Computed values

r2SCAN gives CaMg(AsO4)F (C2/c) a magnetic moment per formula unit of 0.00 μB.
r2SCAN gives CoZn (P21/m) a magnetic moment of 0.00 μB/formula unit.